When ilmenite-type NiMnO3 (space group R-3) (transition: Curie) is calculated with HSE06 fit to orders, Monte Carlo, the Curie temperature by the fit to orders in HSE06 is 234 K. Measurements on NiMnO3 (R-3) find a Curie temperature of 164 °C (ilmenite).